Computed values

compound, space group, theory, result
LiRh3O6, Cm, r²SCAN, volume of the unit cell (20 atoms) 204.4 Å³
Cs₂ZnF₄, I4/mmm, r²SCAN, volume of the unit cell (Z = 2) 264.0 Å³
Nb₂SnReSe₈, Cm, rev-vdW-DF2, volume of the unit cell 541.5 Å³; number of formula units Z 2
Cd₃S₂Se, I-4m2, PBEsol+D3, volume of the unit cell (12 atoms) 297.8 Å³; volume per atom 24.82 Å³
Ba2SrCaSe3S, P1, GGA-PBEsol, volume of the unit cell 485.9 Å³; number of formula units Z 2
Zn₆STe₅, Cm, PET-MAD-S 1.6+D3(BJ) (machine-learned potential), volume of the unit cell 633.9 Å³; number of atoms in the cell 24
LiAg, R-3m, vdW-DF-cx, "volume of the unit cell (hexagonal axes, Z = 3) 95.25 Å³; volume per atom 15.87 Å³"
SrAlSn, P6₃mc, r²SCAN, volume of the unit cell 177.1 Å³; number of formula units Z 2; volume per atom 29.52 Å³